Calculated properties

When RbVSiO₄ (Pna2₁, No. 33) is calculated with PBE+U (remark: another spin order may be lower), the net magnetic moment is 2.00 μB per formula unit.
When Ag₄P₃ (P2₁/m, No. 11) is calculated with r²SCAN+rVV10, the magnetic moment is 0.00 μB per formula unit.
We ran r²SCAN on KNbMo₂Si₆N₁₂ (P6̄2m, No. 189) and found that its total magnetic moment per formula unit is 0.00 μB.
We ran r²SCAN on Cs3RbGd4Se8 (R-3m) (remark: another spin order may be lower) and found that its magnetic moment is 28.0 μB/formula unit.
We ran r²SCAN on Mn₂OF₃ (Imma, No. 74) and found that its total magnetic moment is 9.0 μB/formula unit.
When pyrochlore Lu₂Ru₂O₇ is calculated with r²SCAN (remark: the magnetic order is undecided), the total spin moment is 0.00 μB per formula unit.
When Ba₄Ti₂O₇ (C2/m, No. 12) is calculated with r²SCAN (remark: the magnetic order is undecided), the total magnetic moment per formula unit is 0.17 μB.
We ran r²SCAN on CuAs2O6 (C2/m) and found that its magnetic moment is 0.00 μB per formula unit.
When FePt₂Ni (P4/mmm, No. 123) is calculated with r²SCAN, the total spin moment per formula unit is 5.14 μB.
When V6SiC4 (Cmcm) is calculated with r²SCAN, the total spin moment is 0.00 μB per formula unit.
When Sr₃Ni₂WO₉ (P3̄m1, No. 164) is calculated with PBE+U (remark: another spin order may be lower), the magnetic moment is 2.00 μB/formula unit.
We ran GGA-PBEsol on Lu₂Ru (I4/mmm, No. 139) and found that its net magnetic moment per formula unit is 0.00 μB.
We ran GGA-PBE on AcNi₂ (P6/mmm, No. 191) and found that its magnetic moment per formula unit is 0.20 μB.
When CaFeGe2 (Cmcm) is calculated with GGA-PBEsol, the total magnetic moment is 0.00 μB per formula unit.
We ran GGA-PBEsol on MnFe7B8 (Cm) (remark: another spin order may be lower) and found that its magnetic moment is 9.82 μB per formula unit.
When LiCePo₂ (R3̄m, No. 166) is calculated with r²SCAN+rVV10, the total spin moment is 0.00 μB per formula unit.
We ran HSE06 on Sr2Cr3As2O2 (I-4m2) (remark: another spin order may be lower) and found that its magnetic moment is 3.27 μB per formula unit.
We ran r²SCAN+U on CoFeTa₄O₁₂ (Cmmm, No. 65) and found that its net moment per formula unit is 0.00 μB.
We ran HSE06 on Ca₂CuFeO₃S (P4/nmm, No. 129) (remark: other calculations of this phase find no net moment) and found that its total magnetic moment is 5.00 μB/formula unit.
When 1T-HfTe₂ is calculated with r²SCAN+D4, the net magnetic moment is 0.00 μB/formula unit.
When Li2CuO2 (Immm) is calculated with PBE+D3, the total spin moment is 0.00 μB per formula unit.
We ran HSE06 on Sn₂IrO₆ (P4₂/mnm, No. 136) (remark: the magnetic order is undecided) and found that its total spin moment per formula unit is 0.00 μB.
When AlRuO₃ (Pc, No. 7) is calculated with r²SCAN, the magnetic moment is 0.00 μB/formula unit.
We ran LDA+U+SOC on BaPrAlO₄ (I4mm, No. 107) (remark: another spin order may be lower) and found that its net magnetic moment is 1.90 μB per formula unit.
When CoCu2 (P-3m1) is calculated with LAK, the magnetic moment is 1.84 μB/formula unit.
We ran r²SCAN on K2NiCr2Se6 (C2/m) and found that its total spin moment is 0.00 μB per formula unit.
We ran r²SCAN+rVV10 on HgVSeS (R3m, No. 160) and found that its total spin moment is 0.94 μB/formula unit.
When SrSb3O6 (R-3) is calculated with GGA-PBEsol, the total spin moment is 0.00 μB/formula unit.
We ran HSE06 on LiRhGeO₄ (Imma, No. 74) and found that its net moment is 0.00 μB/formula unit.
We ran r²SCAN on MgV₂B₆ (P6/mmm, No. 191) and found that its net moment is 0.00 μB/formula unit.
When Sm₄RhIn (F4̄3m, No. 216) is calculated with r²SCAN (remark: 4f moments left out), the net moment is 0.00 μB per formula unit.
When Pt₂FeGa (I4/mmm, No. 139) is calculated with r²SCAN, the magnetic moment per formula unit is 3.5 μB.